First-principles data

- Ti5Ta2Nb5 (space group C2/m): r²SCAN principal component of the electric field gradient at the tantalum site 1.37 ×10²¹ V/m², Ta quadrupolar asymmetry parameter η_Q 0.76, Ta quadrupolar coupling magnitude 105 MHz, highest pure quadrupole resonance frequency of tantalum 21.1 MHz